First-principles data

Compound  Symmetry  System  Functional  Remark  Result
C12H12ClCuN4O4S4  P-1  -  r²SCAN+rVV10  -  convex hull distance ΔE_hull 544 meV per atom; crystal binding energy relative to isolated atoms 4.39 eV per atom; crystal density 1.88 g/cm³
Si5C3  P3m1  -  HSE03  -  calculated energy gap 0.0 eV
Ir4Si5(001) on top of MnF2(101)  -  -  r²SCAN+rVV10 with HSE06 band edges  this method failed a lab check: a barrier's change between two metals on one substrate  electron injection barrier 2.21 eV; hole injection barrier 2.61 eV
non-crystalline O0.6667Hf0.3333  -  C interstitial (C_{i}), averaged over sites  DFT-r2SCAN  the same calculation in HSE06 failed its lab check; a learned potential made the glass  (4+/3+) CTL above the VBM 2.89 eV; (3+/2+) CTL above the VBM 1.20 eV; (2+/+) CTL above the VBM 2.91 eV; (+/0) CTL above the VBM 2.89 eV; acceptor ionization energy (0/-) 2.86 eV; (-/2-) CTL above the VBM 2.71 eV